Computed values

According to HSE06, V_O in glassy La20Al20O60 (at.%) (remark: this method missed its lab check; a learned potential made the glass; often inside a band) has a standard deviation over sites of the vertical level above valence band (charge -1 to -2) of 0.13 eV.

At the HSE06 level, Ru_Nb in glassy Nb28.57O71.43 (at.%) (remark: this method missed its lab check; a learned potential made the glass; only 3 of 6 sites gave a value) shows a standard deviation over sites of the vertical level above valence band (charge -2 to -3) of 0.15 eV.